Formula  Symmetry  System  Theory  Constant-volume heat capacity at 298 K (r2SCAN, harmonic approximation) [J/(mol K)]
LiCa2Zn  Fm-3m  -  r2SCAN, harmonic, at constant volume  94.8
LaIr2Ge2  I4/mmm  element: Ge  r2SCAN, harmonic, at constant volume  118.5